r2SCAN+U gives Sr2FeAsO6 (Fm-3m, cubic) (temp. 300 K) a size of cubic forces relative to harmonic forces in per cent for classical thermal motion of 15, a 100 × τ_4ph⁻¹/τ_total⁻¹ for heat-carrying modes of 19 and a coherence contribution to lattice thermal conductivity in percent of 8. DD-RSH-CAM predicts that C3H5NSe2 (P-1, triclinic) has a calculated E_gap of 5.0 eV. r2SCAN+rVV10 gives the (001) facet of Sr3Ga2As4 (C2/c, monoclinic) (a half layer of Sr termination above GaAs, from the bulk band edges) a conduction band minimum below the vacuum level of 2.5 eV. r2SCAN+rVV10 gives C16H13N3O (Pc, monoclinic) an EFG tensor eigenvalue V_zz for O of -12.6 ×10²¹ V/m², a η_Q(O) of 0.82, an O quadrupolar coupling constant C_Q (absolute value) of 7.83 MHz and a max. NQR freq. (O) of 2.13 MHz. r²SCAN predicts that pyrochlore erbium stannate has a mean Er Bader volume of 12.8 Å^3, a mean Sn Bader volume of 9.9 Å^3 and a mean O Bader volume of 13.2 Å^3. r2SCAN + spin-orbit coupling gives calcium manganite (P6_322, hexagonal) a magnetocrystalline anisotropy energy per unit volume of -0.41 MJ/m³ and an E_MAE of -0.16 meV per magnetic atom. r2SCAN+rVV10 predicts that I4/mmm TiAl3(101) on P63mc ZnS(10-10) [4H polytype] (remark: this method failed a lab check: work of separation) has an ideal work of separation of 1.63 J/m^2. SevenNet-l3i5 (machine-learned potential) predicts that PbSc2RuO6 (R3, rhombohedral) (+2% (0001) biaxial strain, out-of-plane dimension fixed) has a lowest zone-center optical phonon frequency (negative if imaginary) of 76.07 cm-1. HISS gives Au3VTe4 (P-43m, cubic) an atomic volume of 31 Å³ per atom. r²SCAN predicts that Ca2PdAuAs2 (P-6m2) has a width of the photon-energy range with hyperbolic dispersion of 0.36 eV and an average interband contribution to Im(ε) in the 800–2500 nm range of 9.8. r²SCAN gives Ba2Y2O5 (C2/m, monoclinic) an elastic stiffness C44 of 58.7 GPa, an elastic stiffness C55 of 56.0 GPa, an elastic stiffness C66 of 50.7 GPa, an elastic stiffness C15 of -3.5 GPa, an elastic stiffness C25 of 2.4 GPa and an elastic stiffness C35 of 19.6 GPa. r²SCAN gives CaRh4In3 (P4/mmm, tetragonal) a bare Drude plasma energy of 3.79 eV, a minimum Drude plasma frequency over polarization directions of 3.49 eV, an energy of the lowest-lying plasmon of 12.26 eV, a negative of the ratio of the real to the imaginary part of the permittivity at 633 nm of 0.04, a solar-weighted absorptance of an optically thick sample of 45 % and a T_lum (film thickness 10 nm) of 26 %.